Within HSE06 hybrid DFT, Ni(O2)F (C2221) is found to have a calculated band gap in one spin channel of 4.33 eV.
Within HSE06 hybrid DFT, CuIr₅S₈ (F-43m, No. 216) is found to have a calculated band gap in one spin channel of 0.90 eV.
Within HSE06 hybrid DFT, Sr₃Al₂SnO₉ (P-3m1, No. 164) is found to have a calculated band gap in one spin channel of 6.02 eV.
Within HSE06 hybrid DFT, Cs₂Rb₃F₆ (C2/m, No. 12) is found to have a calculated band gap in one spin channel of 8.04 eV.
Within HSE06 hybrid DFT, Li₃Cr₂UTe₆ (C2/m, No. 12) is found to have a calculated band gap in one spin channel of 1.98 eV.
Within HSE06 hybrid DFT, ZnP3O9 (Cc) is found to have a calculated band gap in one spin channel of 7.63 eV.
Within HSE06 hybrid DFT, Tl₂PaWO₆ (Fm-3m, No. 225) is found to have a calculated band gap in one spin channel of 2.79 eV.
CaNiO₃ (R-3c, No. 167) was studied in HSE06 hybrid DFT, where its calculated band gap in one spin channel equals 2.71 eV.
K6NaF8 (P-31m) was studied in HSE06 hybrid DFT, where its calculated band gap in one spin channel equals 8.39 eV.
OsCl4F2 (P-1) was studied in HSE06 hybrid DFT, where its calculated band gap in one spin channel equals 1.65 eV.
CrTe₂F (R-3m, No. 166) was studied in HSE06 hybrid DFT, where its calculated band gap in one spin channel equals 0.38 eV.
K₂YF₆ (P-62m, No. 189) was studied in HSE06 hybrid DFT, where its calculated band gap in one spin channel equals 10.04 eV.
Sr₃CaFe₄O₁₂ (Amm2, No. 38) was studied in HSE06 hybrid DFT, where its calculated band gap in one spin channel equals 1.97 eV.
Within HSE06 hybrid DFT, Fr₂KAm₂Si₄O₁₄ (Cmmm, No. 65) is found to have a calculated band gap in one spin channel of 5.22 eV.
Within HSE06 hybrid DFT, Sr₇CaCoFe₇O₂₄ (R3m, No. 160) is found to have a calculated band gap in one spin channel of 1.81 eV.
Within HSE06 hybrid DFT, CsCuCmS₃ (Cmcm, No. 63) is found to have a calculated band gap in one spin channel of 3.96 eV.
Sr₂Ca₂MnFe₃O₁₂ (Pm, No. 6) was studied in HSE06 hybrid DFT, where its calculated band gap in one spin channel equals 1.98 eV.
Within HSE06 hybrid DFT, Li₄MnAlO₆ (C2, No. 5) is found to have a calculated band gap in one spin channel of 4.90 eV.
Within HSE06 hybrid DFT, Sr₆Ge₂NS (P2₁/c, No. 14) is found to have a calculated band gap in one spin channel of 1.47 eV.
Within HSE06 hybrid DFT, K₂MnCrN₄ (C2, No. 5) is found to have a calculated band gap in one spin channel of 1.03 eV.